compound & symmetry & case & method & remark & result \\
\hline
Sr2Pd3ZnSn4 intermetallic & P-4m2 & - & r²SCAN & - & mean Bader charge on strontium atoms 1.41 e; mean Bader charge on palladium atoms -0.93 e; mean Bader charge on zinc atoms -0.07 e; mean Bader charge on tin atoms 0.01 e \\
C6H14N4O6Zn & P-1 & - & r2SCAN+rVV10 & - & hole eff. mass (7° from c) 42 mₑ \\
Ag3Zn2In intermetallic & Pmmn & - & r²SCAN & - & unscreened intraband plasma energy 7.63 eV; minimum principal-axis bare plasma energy ħω_p,min 7.16 eV; lowest-energy plasmon 9.07 eV; LSPR quality factor −ε′/ε″ (λ = 633 nm) 0.78; absorptance averaged over the solar spectrum in the opaque limit 21 %; T_vis of a 10 nm film 19 % \\
HfTiO4 (hafnium titanate) & I-4m2 & - & r²SCAN & - & electron DOS effective mass 1.7 mₑ; effective DOS Nc (T = 300 K) 5.7e+19 per cm³; energy offset of the second conduction band from the first 1.14 eV; hole effective mass 3.1 mₑ; hole density-of-states effective mass 4.4 mₑ; effective DOS Nv (T = 300 K) 2.3e+20 per cm³ \\
Cs3B6H12Se4Br & P63mc & B on Se's site, site 6c at 0.23 0.77 0.6, in equilibrium with the phases into which the crystal would decompose & r2SCAN with HSE06 band edges & - & defect formation energy of the +1 charge state for EF at the valence band edge 0.43 eV; defect formation energy of the 0 charge state for EF at the valence band edge 2.40 eV; defect formation energy of the -1 charge state for EF at the valence band edge 5.77 eV; defect formation energy of the -2 charge state for EF at the valence band edge 11.43 eV; defect formation energy of the -3 charge state for EF at the valence band edge 17.37 eV \\
PbO (plumbous oxide) & I4/m & - & LDA & - & softest optical mode frequency at q = 0 (negative if unstable) 14.96 cm-1 \\
Ba3Au4P2 & C2/m & - & r2SCAN+rVV10 & - & average interband ε₂ between 800 and 2500 nm 5.9 \\
In4GaSn intermetallic & P4/mmm & - & r²SCAN & - & reflectivity (450 nm) 89 %; reflectivity (550 nm) 87 %; reflectivity (633 nm) 85 %; reflectivity (650 nm) 87 % \\
Ba2Zn4InGa3 intermetallic & P-4m2 & - & r²SCAN & - & distance between the nearest zinc and gallium atoms 2.64 Å; distance between the nearest zinc and indium atoms 2.75 Å; distance between the nearest barium and zinc atoms 3.46 Å \\
lead tin cadmium telluride Pb2Sn2CdTe5 & P3m1 & - & BLYP & - & mean atomic volume 38.4 Å³ per atom \\
CoPd6AuSe4S4 & P-4 & - & PBEsol & - & mean atomic volume 18.0 Å³ per atom \\
Rb2KMg2F7 & I4/mmm & - & r²SCAN & - & absolute value of eQV_zz/h at the potassium nucleus 0.039 MHz; highest-frequency K NQR line 0.020 MHz; EFG Vzz (Mg) -0.43 ×10²¹ V/m²; quadrupole asymmetry parameter for magnesium 0.00; absolute value of eQV_zz/h at the magnesium nucleus 2.08 MHz; highest-frequency Mg NQR line 0.625 MHz \\
ZrCoZn3 intermetallic & P2_1/m & - & r²SCAN & - & intraband plasma frequency 2.39 eV; vF,rms 2.58 ×10⁵ m/s; ρλ 24.4 ×10⁻¹⁶ Ω m²; lowest plasma frequency ωp 2.15 eV; ħω_p (max) 2.52 eV; ρλ along the most favorable axis 22.7 ×10⁻¹⁶ Ω m² \\
Ge3Se4O2 & P1 & (010)-plane biaxial strain: +1.2% & PBEsol & - & softest optical mode frequency at q = 0 (negative if unstable) 44.09 cm-1; average electronic part of the relative permittivity 8.069; orientationally averaged refractive index in the long-wavelength limit 2.841 \\
MgSc8In22TcS48 & P1 & - & r²SCAN & the magnetic order is undecided & net magnetization 0.04 μB/atom \\
Sr6Ca2La intermetallic & P-1 & - & r²SCAN & - & on-site magnetic moment m_La 0.29 Bohr magnetons \\
nickel vanadium oxide NiVO4 & Cm & - & r2SCAN+U & - & formation energy from the elements -1.69 eV/atom \\
KNaCeSe3 & P21/m & - & r2SCAN+rVV10 & - & electron DOS effective mass 37 mₑ; effective DOS Nc (T = 300 K) 5.7e+21 per cm³; energy offset of the second conduction band from the first 0.00 eV; hole effective mass 3.4 mₑ; hole density-of-states effective mass 7.0 mₑ; effective DOS Nv (T = 300 K) 4.7e+20 per cm³ \\
KSn(SO4)F & P-1 & - & r2SCAN + SOC & - & valence-band spin splitting 0.00 meV; valence-band spin-splitting coefficient α 0.00 eV Å; energy separation of the spin-split conduction bands 0.00 meV; k-linear conduction-band spin-splitting coefficient 0.00 eV Å \\
Ca2AgAl7 intermetallic & P-4m2 & - & r²SCAN & - & room-temperature resistivity 14.5 uOhm cm \\
TeSe2 & C2 & - & SevenNet-l3i5+D3(BJ) (machine-learned potential) & doubtful: it relaxed to a cell whose proportions differ from the given one's by over 8% & softest optical mode frequency at q = 0 (negative if unstable) 56.73 cm-1 \\
Li3ZrV2S6 & C2/m & - & r²SCAN & - & conduction-band effective mass 24.00 mₑ \\
CuZn(OH)3Cl & P2_1/m & - & r2SCAN+U+rVV10 & - & ρ 3.66 g/cm^3; energy relative to competing phases 1 meV atom⁻¹ \\
Ni3Si4 & R-3m & - & r²SCAN & - & single-crystal elastic constant C11 250 GPa; single-crystal elastic constant C12 176 GPa; single-crystal elastic constant C13 92.1 GPa; single-crystal elastic constant C33 352 GPa; single-crystal elastic constant C44 99.5 GPa; single-crystal elastic constant C14 14.5 GPa \\